DFT results

Na2HfTe3 (C2/c) | r2SCAN+rVV10 | total magnetic moment: 0.00 μB per formula unit
Fe5Co2 (C2/m) | r²SCAN | total magnetic moment: 17.11 μB per formula unit
Re4Co3B4 (P4/mbm) | PBE | total magnetic moment: 0.28 μB per formula unit
AgTaS3 (Cmcm) | PBE | total magnetic moment: 0.00 μB per formula unit
CuAuBe4 (F-43m) | r²SCAN | total magnetic moment: 0.00 μB per formula unit
CaBe2As2 (P-3m1) | r²SCAN | total magnetic moment: 0.00 μB per formula unit
Mn2PtNi9 (P4/mmm) | SCAN (remark: another spin order may be lower) | total magnetic moment: 13.89 μB per formula unit
β-Cu2V2O7 | r2SCAN+U+rVV10 | total magnetic moment: 0.00 μB per formula unit
Au4In3Sn (Pmm2) | r2SCAN+rVV10 | total magnetic moment: 0.00 μB per formula unit
Cs2YInF6 (Fm-3m) | r²SCAN | total magnetic moment: 0.00 μB per formula unit
Sr4MnWO8 (Cmmm) | r²SCAN | total magnetic moment: 0.00 μB per formula unit
Ta5OsB4 (P4/m) | PBE | total magnetic moment: 0.00 μB per formula unit
Co3Ni2Cu (P-3m1) | rSCAN | total magnetic moment: 6.81 μB per formula unit
Cs2MnF6 (P-3m1) | rSCAN (remark: another spin order may be lower) | total magnetic moment: 3.00 μB per formula unit
La6MgIn (P4/mmm) | r²SCAN | total magnetic moment: 0.73 μB per formula unit
Dy3Se4 (I-43d) | r2SCAN+rVV10 (remark: 4f moments left out) | total magnetic moment: 0.00 μB per formula unit
SmCo2P2 (I4/mmm) | r²SCAN (remark: 4f moments left out; the magnetic order is undecided) | total magnetic moment: 1.68 μB per formula unit
CuV12O30 (C2/m) | r²SCAN (remark: the magnetic order is undecided) | total magnetic moment: 1.00 μB per formula unit
CaLuIr2 (Fm-3m) | PBE | total magnetic moment: 0.00 μB per formula unit
CuNi2Mn3(PO4)6 (R3) | r²SCAN (remark: the magnetic order is undecided) | total magnetic moment: 4.33 μB per formula unit
CsTlSn2Se6 (P1) | r2SCAN+rVV10 | total magnetic moment: 0.00 μB per formula unit
Mn3Se4 (Fd-3m) | optPBE-vdW (remark: not the ground state) | total magnetic moment: 12.98 μB per formula unit
Zr8N7 (P4/mmm) | r²SCAN | total magnetic moment: 0.00 μB per formula unit
Sr2Hf7O16 (R-3) | r²SCAN | total magnetic moment: 0.00 μB per formula unit
KNaMg2F6 (R3) | r²SCAN | total magnetic moment: 0.00 μB per formula unit
Ni8Sn7Ge(BO3)16 (R-3) | r2SCAN+U (remark: the magnetic order is undecided) | total magnetic moment: 0.00 μB per formula unit
MgNi3P2 (C2/m) | r²SCAN | total magnetic moment: 0.00 μB per formula unit
SrPdF6 (R-3) | r2SCAN+rVV10 | total magnetic moment: 0.00 μB per formula unit
Pu2Ti2O7 (C2/m) | r2SCAN+U | total magnetic moment: 0.00 μB per formula unit
AlIrSe3 (Pnma) | r2SCAN+rVV10 | total magnetic moment: 0.00 μB per formula unit
GaAlO3 (R-3) | r²SCAN | total magnetic moment: 0.00 μB per formula unit
Tm2PdPtBi2 (P-4m2) | HSE06 (remark: another spin order may be lower) | total magnetic moment: 4.00 μB per formula unit